MgPd<sub>4</sub>PtAs [P4/mmm, #123]
functional: r2SCAN
nearest-neighbour Pd–As distance: 2.49 Å
nearest-neighbour Mg–Pt distance: 2.80 Å

Ta<sub>2</sub>WB<sub>2</sub> [P4/mbm, #127]
functional: r2SCAN
density of states at the Fermi level: 0.19 per eV per atom

orthorhombic CaNbO<sub>3</sub>, (100)-oriented surface, 8.5 Å slab
functional: HSE06
electron work function: 2.78 eV

FeZrTe [F-43m]
functional: r2SCAN
piezoelectric stress coefficient e<sub>33</sub> maximized over crystal orientation: 0.63 C m⁻²
effective d<sub>33</sub> along the optimum direction: 4.9 pC/N
largest shear piezoelectric strain coefficient: 8.4 pC/N
absolute value of the hydrostatic piezoelectric charge coefficient: 0.0 pC/N
max. longitudinal piezo voltage constant g: 15.9 mV m/N
square of the maximum thickness-mode electromechanical coupling factor: 0.6 %

Y<sub>2</sub>GeI<sub>2</sub> [R-3m, #166]
functional: r2SCAN+rVV10
m<sub>e</sub>* (DOS): 1.9 m_e
conduction-band effective DOS at 300 K: 6.7e+19 per cm³
E<sub>CB2</sub> − E<sub>CB1</sub>: 2.36 eV
hole effective mass m<sub>h</sub>*: 0.92 m_e
density-of-states mass m<sub>d</sub>* for holes: 2.0 m_e
valence-band effective DOS at 300 K: 6.9e+19 per cm³

Ba<sub>3</sub>Ir<sub>4</sub>Ge<sub>16</sub> [I4/mmm, #139]
functional: r2SCAN+rVV10
theoretical density: 8.18 g/cm3
energy relative to competing phases: 14 meV atom⁻¹
cohesive energy (E<sub>coh</sub>): 4.84 eV/atom
DOS at E<sub>F</sub>: 0.48 per eV per atom

K<sub>2</sub>Ca<sub>4</sub>Si<sub>8</sub>O<sub>21</sub> [P-1, #2]
functional: r2SCAN
elastic tensor component C<sub>44</sub>: 37.7 GPa
elastic tensor component C<sub>55</sub>: 44.5 GPa
elastic tensor component C<sub>66</sub>: 41.8 GPa
elastic tensor component C<sub>14</sub>: -4.3 GPa
elastic tensor component C<sub>15</sub>: -4.0 GPa
elastic tensor component C<sub>16</sub>: -6.6 GPa

Ca(PF<sub>6</sub>)F [P-1, #2]
functional: r2SCAN
P 3p PDOS per atom integrated over occupied states: 0.8
normalized first moment of the occupied P 3p projected density of states about the VBM: -5.92 eV
F 2p PDOS per atom integrated over occupied states: 5.6
normalized first moment of the occupied F 2p projected density of states about the VBM: -2.33 eV